Simulation summary

zincblende ZnSe in F-43m, No. 216 by PW91 => volume of the conventional unit cell 186.9 Å³, number of formula units Z 4, volume per atom 23.37 Å³
zincblende GaP in F-43m, No. 216 by DFT-PBE => volume of the conventional unit cell 170.4 Å³, number of atoms in the cell 8
cubic Sc6Ta2C7 in Fm-3m, No. 225 by DFT-r2SCAN => volume of the conventional unit cell 768.6 Å³, number of formula units Z 4
orthorhombic Sr2Cu5Al5 in Amm2, No. 38 by DFT-r2SCAN => volume of the conventional unit cell (Z = 2) 438.2 Å³